## Pm-3m ZrIr3(110) on F-43m BP(110)
r2SCAN+rVV10 results
remark: this method failed a lab check: work of separation
ideal work of separation (W_sep): 4.09 J/m^2

## Pb3BiNiNb3O13 [Pc], temperature: 300
r²SCAN results
remark: without scattering by spins
κL along the highest-κ direction at 300 K (r2SCAN, BTE): 1.38 W m-1 K-1
r2SCAN-BTE orientationally averaged lattice thermal conductivity at 300 K in the isotopically pure limit: 1.19 W m-1 K-1
κL along a at 300 K (BTE, r2SCAN): 1.12 W m-1 K-1
b-axis lattice thermal conductivity at 300 K from the Boltzmann transport equation with r2SCAN: 1.38 W m-1 K-1
phonon thermal conductivity along the c axis at 300 K from r2SCAN Boltzmann transport calculations: 1.06 W m-1 K-1